Calculated properties

According to r2SCAN+rVV10, La3PSe3 (Pm-3m, #221) has a magnetic moment of 0.00 μB per formula unit.
According to GGA-PBE, Pt3Lu4Ca3 (P6_3mc, #186) has a total magnetic moment per formula unit of 0.00 μB.
According to r²SCAN, Zr3CrSc3MgN8 (P2/m, #10) (remark: the magnetic order is undecided) has a net moment per formula unit of 0.00 μB.
At the r²SCAN level, GaTa4Si (P4/mcc, #124) shows a net magnetic moment of 0.00 μB/formula unit.
At the r²SCAN level, Ba5Ru2O11 (C2/c, #15) shows a total spin moment of 0.00 μB/formula unit.
At the r²SCAN level, Cr3C2 (Pnma) shows a total magnetic moment of 0.00 μB per formula unit.
According to GGA-PBE, Hf2GeO6 (P2_1/c, #14) has a net magnetic moment of 0.00 μB per formula unit.
At the GGA-PBEsol level, CoIr3 (R-3m, #166) shows a total magnetic moment per formula unit of 1.60 μB.